the RPA on formation and cohesion (on r²SCAN's orbitals) run on half-Heusler LiCaAs finished: atomisation energy per atom within the random phase approximation (RPA) = 3.01 eV per atom